r²SCAN+rVV10 run on MgIrAs (space group Pnma) finished: magnetic moment = 0.00 μB per atom
DFT (r2SCAN) run on Li2Al3 (space group I4_1/amd) finished: magnetic moment = 0.00 μB per atom
r²SCAN+U run on RbBaCoF6 (space group F-43m) finished: magnetic moment = 0.00 μB per atom
DFT (PBEsol) run on CaMgAg (space group Pnma) finished: magnetic moment = 0.00 μB per atom
r²SCAN+rVV10 run on LaPSeS3 (space group I4_1cd) finished: magnetic moment = 0.00 μB per atom
r²SCAN+rVV10 run on RbLi2Br3 (space group Immm) finished: magnetic moment = 0.00 μB per atom
DFT (r2SCAN) run on Ho2VO4(PO4) (space group I-4m2) (remark: 4f moments left out) finished: magnetic moment = 0.00 μB per atom
DFT (r2SCAN) run on Nb6Co16Si7 G phase finished: magnetic moment = 0.00 μB per atom
HSEsol run on Li3BiF6 (space group P63/m) finished: magnetic moment = 0.00 μB per atom
DFT (r2SCAN) run on CuPt-type PdAg finished: magnetic moment = 0.00 μB per atom
DFT (r2SCAN) run on ZnGaON (space group Pmc2_1) finished: magnetic moment = 0.00 μB per atom
DFT (r2SCAN) run on YbPtIn2 (space group Cmcm) finished: magnetic moment = 0.00 μB per atom
r²SCAN+rVV10 run on AsTe (space group Fm-3m) finished: magnetic moment = 0.00 μB per atom
HSEsol run on RbScSe2 (space group R-3m) finished: magnetic moment = 0.00 μB per atom
DFT (r2SCAN) run on TiCoAs (space group Pnma) finished: magnetic moment = 0.00 μB per atom
DFT (r2SCAN) run on LiSrAs (space group P-6m2) finished: magnetic moment = 0.00 μB per atom
r²SCAN+rVV10 run on HgAu2SiTe4 (space group I222) finished: magnetic moment = 0.00 μB per atom
DFT (r2SCAN) run on RbFeSe2 (space group C2/c) finished: magnetic moment = 0.00 μB per atom
r²SCAN+rVV10 run on KCoS2 (space group C2/c) finished: magnetic moment = 0.25 μB per atom
r²SCAN+rVV10 run on Na3PaTe4 (space group I-43m) finished: magnetic moment = 0.00 μB per atom